compound	space group	method	theoretical difference between the minimum direct gap and the fundamental gap with the TASK functional [eV]
AlGa$_2$AsTe$_3$	P1, #1	TASK	0.24
WHfBaKO$_5$N	Imm2, #44	TASK	0.00